Calculated properties

formula	functional	remark	result
P63/mmc C(0001) on I4/mcm TlInTe2(100)	r2SCAN+rVV10	this method failed a lab check: work of separation	work of separation 0.201 J/m²
P42/mnm GeO2(100) on Pnma ScAlO3(001)	r2SCAN+rVV10	-	work of separation 3.11 J/m²; shortest distance across 1.79 Å; interface dipole 2.14 eV
F-43m CdS(100) on C2/m Ga2O3(100)	r2SCAN+rVV10	-	work of separation 0.575 J/m²; shortest distance across 2.32 Å; interface dipole 0.0134 eV
CuAu(101) on ScB2(10−11) (aluminium diboride structure)	r2SCAN+rVV10	-	work of separation 3.12 J/m²; work of adhesion (at most twice the metal's surface energy) 2.81 J/m²; contact angle 0 degrees; spacing 1.79 Å
Pd(001)/BaO-terminated BaZrO3(001) interface	r2SCAN+rVV10	this method failed a lab check: a work of adhesion's change between two substrates	work of separation 1.18 J/m²; work of adhesion (at most twice the metal's surface energy) 1.18 J/m²; contact angle 116 degrees
MoP(10-11)/Cu(111), coincidence cell 2	r2SCAN+rVV10	-	work of separation 3.21 J/m²; shortest distance across 2.36 Å; contact potential -0.760 eV
Cr(110)/Nb2C(01−11) interface	r2SCAN+rVV10	-	work of separation 3.86 J/m²; work of adhesion (at most twice the metal's surface energy) 3.86 J/m²; contact angle 76.6 degrees; spacing 2.02 Å
Cu2GeTe3(010)/Sn(100)	r2SCAN+rVV10	-	work of separation 0.557 J/m²; shortest distance across 2.66 Å; contact potential 0.562 eV
LiCl(100)/Ca4P2O(001)	r2SCAN+rVV10	-	work of separation 0.465 J/m²; shortest distance across 2.53 Å; interface dipole 0.463 eV
HfTe3(001)/XeF4(10-2)	r2SCAN+rVV10	this method failed a lab check: work of separation	work of separation 0.21 J/m²
R-3 La4Ti3O12(01-12) on C2/m Ga2O3(100)	r2SCAN+rVV10	-	work of separation 0.99 J/m²; shortest distance across 2.02 Å; interface dipole -2.13 eV
W(110)/zinc blende-type BN(110) interface	r2SCAN+rVV10	this method failed its lab check	work of separation 3.45 J/m²; work of adhesion (at most twice the metal's surface energy) 3.45 J/m²; contact angle 97 degrees
Im-3m Li(100) on Pm-3m Po(100)	r2SCAN+rVV10	-	work of separation 2.98 J/m²; shortest distance across 2.69 Å; contact potential -1.50 eV
NaCl(100)/GaP(100)	r2SCAN+rVV10	-	work of separation 0.452 J/m²; shortest distance across 2.94 Å; interface dipole -1.10 eV
Pm-3m LaAlO3(110) on Fm-3m Cs2ZrCl6(110)	r2SCAN+rVV10	-	work of separation 0.44 J/m²; shortest distance across 2.76 Å; interface dipole 0.71 eV
PdHg(110)/NaInSe2(10-14)	r2SCAN+rVV10	this method failed a lab check: work of separation	work of separation 0.81 J/m²
SeO2(100)/HfSiO4(110)	r2SCAN+rVV10	-	work of separation 0.51 J/m²; shortest distance across 2.27 Å; interface dipole -0.37 eV
1T'-MoTe2(001)/Ca3BiN(110)	r2SCAN+rVV10	this method failed a lab check: work of separation	work of separation 0.653 J/m²
Pd7Se2(001)/SiGe(110)	r2SCAN+rVV10	this method failed a lab check: work of separation	work of separation 2.67 J/m²
Ag(100)/NaInSe2(10-14)	r2SCAN+rVV10	this method failed a lab check: work of separation	work of separation 0.839 J/m²
cubic CdS(110)/Mg3P2(110)	r2SCAN+rVV10	-	work of separation 1.48 J/m²; shortest distance across 2.42 Å; interface dipole 0.507 eV
P4/nmm SnO(001) on P21/m ZrSe3(001)	r2SCAN+rVV10	-	work of separation 0.31 J/m²; shortest distance across 3.87 Å; interface dipole -0.63 eV
Sr4P2O(110)/CuInSe2(101)	r2SCAN+rVV10	-	work of separation 1.04 J/m²; shortest distance across 2.49 Å; interface dipole -3.01 eV
Ni3Se2(10-11)/AlAs(110)	r2SCAN+rVV10	this method failed a lab check: work of separation	work of separation 0.72 J/m²